Computed values

Task: estimate the DFT (r2SCAN) result for CuTbTe2 in P3m1, #156 (remark: 4f moments left out).
Answer: net moment 0.00 μB per formula unit

Task: estimate the DFT (PBEsol) result for Zr6Ge2B in P-62m.
Answer: net moment 0.00 μB per formula unit

Q: What does DFT (r2SCAN) give for GaSr2GeN in P21/m, #11?
A: The net moment is 0.00 μB per formula unit.

Task: estimate the vdW-DF-cx result for LaTe3 in Cmcm, #63.
Answer: net moment 0.00 μB per formula unit

Task: estimate the DFT (r2SCAN) result for Ho2GaSe in Cmcm (remark: 4f moments left out).
Answer: net moment 0.00 μB per formula unit

Q: What does DFT (r2SCAN) give for AlGaFe6 in P4/mmm, #123?
A: The net moment is 14.45 μB per formula unit.

Task: estimate the DFT (r2SCAN) result for FeCdS2 in R-3m, #166.
Answer: net moment 0.00 μB per formula unit

Task: estimate the DFT (r2SCAN) result for Pt2HfGa in I4/mmm.
Answer: net moment 0.00 μB per formula unit